Within DFT-PBEsol, K2NiF4-type K2MnF4 is found to have a conventional cell volume of 226.7 Å³ and a number of atoms in the cell of 14.
Within r²SCAN+rVV10, monoclinic LaY3I6 in Cm is found to have a conventional cell volume of 756.8 Å³ and a number of formula units Z of 2.